DFT results

Ni3Co3V2 (Pmmm) by r²SCAN => permittivity at 633 nm (ε1) -6.6, permittivity at 633 nm (ε2) 49
c-Si, B–Ni defect pair (B_Si–Ni_i) by r²SCAN => transition level above valence band (0/-1) 0.17 eV
In3PdY4 (P4/mmm) by r²SCAN => resistivity times mean free path along worst axis 29.6 ×10⁻¹⁶ Ω m²
h-BN, Si atom occupying a B lattice site by r2SCAN+rVV10 with HSE06 band edges (remark: The perfect crystal gains by a distortion that a defect or a carrier set off in another calculation, so it is probably unstable at 0 K, and these numbers are for the undistorted form) => unpaired electrons (charge +1) 0.00, unpaired electrons (charge 0) 1, unpaired electrons (charge -1) 0.00
CsSbO3 (R-3), 121Sb Mössbauer spectrum by r2SCAN+rVV10 => isomer shift against InSb (Sb) 7.61 mm/s, quadrupole coupling (Sb) -0.58 mm/s, field gradient Vzz (Sb) 1.32 ×10²¹ V/m², field gradient's asymmetry (Sb) 0.00
AlVFe2 (Fm-3m), at 600 K by r²SCAN => median free path (heat carriers) 29 nm, median speed (heat carriers) 3.6 km/s, median lifetime (heat carriers) 9.1 ps
Ga2Co4Nb3 (P-3m1) by r²SCAN => plasma frequency 2.10 eV, rms Fermi velocity 2.35 ×10⁵ m/s, resistivity times mean free path 28.3 ×10⁻¹⁶ Ω m², lowest plasma frequency 2.03 eV, highest plasma frequency 2.23 eV, resistivity times mean free path along best axis 26.3 ×10⁻¹⁶ Ω m²
InV4GeC2 (P-6m2) by r²SCAN => elastic constant (C11) 311 GPa, elastic constant (C12) 98.0 GPa, elastic constant (C13) 130 GPa, elastic constant (C33) 298 GPa, elastic constant (C44) 137 GPa